First-principles data

[PET-OMat-S (machine-learned potential)] Nb2RuNi (P4/mmm): volume of the unit cell = 60.91 Å³, number of formula units Z = 1
[r²SCAN+rVV10] orthorhombic Li₄I₂BrCl (Pmn2₁): unit cell volume = 429.3 Å³, number of formula units Z = 2
[rev-vdW-DF2] Zr7TiMo16O64 (C2/m): cell volume (176 atoms) = 2856 Å³, volume per atom = 16.23 Å³
[optB86b-vdW] cubic ScAl₃N₄ (P4̄3m): unit-cell volume = 91.96 Å³, number of formula units Z = 1, volume per atom = 11.49 Å³
[PET-MAD-S 1.6 (machine-learned potential)] tetragonal RbWN₂F (P4/mmm): unit cell volume = 67.82 Å³, number of formula units Z = 1, volume per atom = 13.56 Å³
[vdW-DF-C09] trigonal SrGaGeH (P3m1): conventional cell volume (4 atoms) = 75.65 Å³
[SCAN] TiSi (P4/nmm): cell volume V (4 atoms) = 59.82 Å³, volume per atom = 14.95 Å³
[DFT (PBEsol)] rhombohedral HfTi₂V₂N₅ (R3̄m): cell volume V (hexagonal axes) = 281.6 Å³, number of atoms in the cell = 30